Calculated properties

calcium orthogermanate (Ca$_2$GeO$_4$) in Pbca, orthorhombic | DFT (r2SCAN) | total spin moment: 0.00 μB per formula unit
H$_4$MnO$_2$BrCl in Cm, monoclinic | RPBE (remark: another spin order may be lower) | net magnetic moment: 5.00 μB/formula unit
ZrCuRb$_3$S$_4$ in Cm, monoclinic | DFT (r2SCAN) | total magnetic moment per formula unit: 0.00 μB
Co$_2$TaMg in P4/mmm, tetragonal | DFT (r2SCAN) | total spin moment per formula unit: 0.00 μB
SnGaSb in P6$_3$mc, hexagonal | r2SCAN+rVV10 | net moment: 0.00 μB/formula unit
V$_3$BiO$_9$ in C2/m, monoclinic | r2SCAN+rVV10 | magnetic moment: 0.00 μB/formula unit
Ti$_2$NiCoO$_6$ in R3, rhombohedral | HSE03 (remark: not the ground state) | M$_{tot}$ per f.u.: 5.0 μB
ReSnS$_2$Se$_2$ in P$\bar{3}$m1, trigonal | MVS (remark: another spin order may be lower) | magnetic moment: 2.94 μB per formula unit
Al$_3$EuSrO$_7$ in Cmm2, orthorhombic | DFT (r2SCAN) | magnetic moment: 6.0 μB/formula unit
lithium vanadium pyrophosphate (LiVP$_2$O$_7$) in P2$_1$, monoclinic | DFT (r2SCAN) | magnetic moment per formula unit: 2.00 μB
Pt$_3$IrGdAs$_6$ in C2/c, monoclinic | PBE+U (remark: another spin order may be lower) | M$_{tot}$ per f.u.: 7.0 μB
GeSb$_3$S$_6$ in R3, rhombohedral | r2SCAN+rVV10 | M$_{tot}$ per f.u.: 0.00 μB
NiK$_3$O$_2$ in P4$_2$/mnm, tetragonal | DFT (r2SCAN) | total magnetic moment: 1.00 μB per formula unit
KPb5GaO12 in C2/m | r2SCAN+rVV10 | total spin moment: 0.00 μB per formula unit
LaCoC in Cmcm | r2SCAN+rVV10 | net magnetic moment: 1.07 μB/formula unit
Zr$_5$AsS$_4$ in Immm, orthorhombic | DFT (r2SCAN) | M$_{tot}$ per f.u.: 0.00 μB
cristobalite silica in P4$_1$2$_1$2, tetragonal | DFT (r2SCAN) | total spin moment: 0.00 μB/formula unit
Sc5AlSb2 in I4/mcm | DFT (r2SCAN) | magnetic moment: 3.83 μB/formula unit
molybdenum dibromide dioxide (MoO$_2$Br$_2$) in Fmm2, orthorhombic | optB86b-vdW | magnetic moment per formula unit: 0.00 μB
PdTh$_2$C$_2$ in I4/mmm, tetragonal | DFT (r2SCAN) | total magnetic moment: 0.00 μB per formula unit
NiMnCl$_4$ in Cmmm, orthorhombic | PW91 (remark: another spin order may be lower) | total magnetic moment: 3.0 μB per formula unit
FeBe$_5$ in F$\bar{4}$3m, cubic | TM (remark: other calculations of this phase find no net moment) | total magnetic moment: 1.55 μB/formula unit
NiCa$_2$NaCl$_3$ in P4/mmm, tetragonal | r2SCANh | magnetic moment per formula unit: 0.00 μB
Sn$_4$Rh in I4/mmm, tetragonal | DFT-PBE | net magnetic moment: 0.00 μB/formula unit
Be$_4$CoMn in P6$_3$mc, hexagonal | DFT (r2SCAN) | total magnetic moment: 4.05 μB per formula unit
ScNi$_2$NaO$_6$ in Cc, monoclinic | r2SCAN+U+rVV10 | net moment: 0.00 μB/formula unit
ferrous sulfate (FeSO$_4$) in Pnma, orthorhombic | DFT-PBEsol (remark: in its own antiferromagnetic order) | magnetic moment: 0.00 μB per formula unit
Pd$_6$CrW in Pmm2, orthorhombic | hybrid DFT (HSE06) | magnetic moment: 0.13 μB/formula unit
La4Os4Fe2O19 in I222 | DFT (r2SCAN) (remark: another spin order may be lower) | net magnetic moment: 8.00 μB/formula unit
PtPdNi$_2$ in P4/mmm, tetragonal | DFT (r2SCAN) | total spin moment per formula unit: 2.50 μB
AlSeBr in P63mc | r2SCAN+rVV10 | magnetic moment: 0.00 μB per formula unit
NbCrS$_4$ in Cm, monoclinic | DFT-PBE (remark: another spin order may be lower) | magnetic moment: 0.61 μB/formula unit